At the DFT-r2SCAN level, Fe3Pt2Ni3 (space group P-4m2) shows a unit cell volume of 99.86 Å³ and a number of formula units Z of 1.

According to r2SCAN+rVV10, cubic perovskite PZO has a cell volume V (5 atoms) of 71.39 Å³.

According to DFT-PBE, Co3AuN (space group Pm-3m) has a unit cell volume of 56.35 Å³ and a number of atoms in the cell of 5.

At the DFT-PBEsol level, niobium monocarbide (NbC) (space group P-6m2) shows a unit cell volume (Z = 1) of 22.67 Å³.